Simulation summary

Task: estimate the r2SCAN result for LiVTeO6 (space group P-31c).
Answer: average Bader volume of Li 3.7 Å³, average Bader volume of V 6.2 Å³, average Bader volume of Te 8.6 Å³ and average Bader volume of O 14.0 Å³

Task: estimate the r2SCAN result for the SrPd₂Si₂ (101) surface (space group I4/mmm) (terminated by half a plane of Sr, with Pd beneath).
Answer: mean tensile surface stress (τ11 + τ22)/2 1.2 N/m

Task: estimate the r2SCAN result for Pd8ZnSe2 (space group Cm).
Answer: unscreened plasma frequency 2.72 eV, root-mean-square Fermi velocity 3.21 ×10⁵ m/s, ρ0λ product 22.8 ×10⁻¹⁶ Ω m², minimum plasma frequency 2.35 eV, largest intraband plasma frequency 3.22 eV and resistivity–mean free path product along the best axis 16.8 ×10⁻¹⁶ Ω m²

Q: What does r2SCAN give for the CrB-type manganese monoboride (100) surface (5.8 Å film)?
A: The work function Φ is 4.08 eV.

Q: What does r2SCAN give for Y4Zr3O12 (space group P-1)?
A: The r2SCAN band gap without spin-orbit coupling is 4.71 eV.

Q: What does LDA give for In₄SeS₃ (space group Cm) (+0.5% biaxial strain in the (100) plane)?
A: The strain energy is 0.368 meV atom⁻¹ and the average in-plane stress (tensile positive) is 0.452 GPa.

Task: estimate the r2SCAN+rVV10 result for AlP(110) [F-43m]/BN(110) [F-43m].
Answer: separation work 0.53 J m⁻², shortest film–substrate distance 2.00 Å and interfacial dipole shift -0.17 eV

Q: What does vdW-DF-C09 give for CaLaRuCu (space group Amm2) (remark: without LO-TO splitting)?
A: The maximum zone-center phonon frequency (no LO-TO splitting) is 211 cm-1.